Computed values

AgAsCa in Pnma, orthorhombic (start: HSE06) was studied in G0W0@HSE06, where its least direct gap by G0W0 from HSE06 equals 0.36 eV and its excess of the least direct gap over the band gap by G0W0 from HSE06 equals 0.00 eV.